DFT results

C22H30O4S2Si2 (#2) | r2SCAN+rVV10 | dNN(H–C) 1.08 angstrom | nearest-neighbour C–C distance 1.22 angstrom | dNN(O–S) 1.45 angstrom | dNN(Si–C) 1.85 angstrom
HfZr3Zn4 (#229) | DFT (PBEsol) | electronic DOS in a window of about ±0.2 eV centered on the Fermi energy 0.260 states/eV per atom | G_Hill 51.13 GPa | Hill-averaged Young's modulus 134.4 GPa | VRH Poisson's ratio 0.315 | polycrystalline longitudinal sound velocity 4.753 km s⁻¹ | polycrystalline transverse sound velocity 2.472 km s⁻¹
Rb4P2S6·6H2O (#14) | hybrid DFT (HSE06) | calculated electronic band gap 4.55 eV
CrB-type CaSi (Cmcm) | DFT (r2SCAN) | bulk modulus B0 57 GPa